Simulation summary

Q: What does DFT-PBEsol give for orthorhombic TaTeSe3 (Ama2, orthorhombic)?
A: The volume of the unit cell is 474.8 Å³ and the number of atoms in the cell is 20.